orthorhombic Pt$_2$PdCo$_3$ in #38, magnetic moments reversed on every other (010) plane
functional: DFT-PBEsol
mass density: 14.47 g/cm³
mean NN distance: 2.584 angstrom

Tm2CoIn8 in P4/mmm, No. 123
functional: DFT-r2SCAN
mass density: 8.84 g/cm³
energy above the convex hull of competing phases: -2 meV atom⁻¹
electronic DOS g(E$_F$): 0.37 per eV per atom